Calculations on orthorhombic radium strontium rhodium oxide RaSr2RhO5 (Immm, no. 71) with PET-MAD-S 1.6 (machine-learned potential) yield a cell volume V of 276.7 Å³, a number of atoms in the cell of 18 and a volume per atom of 15.37 Å³.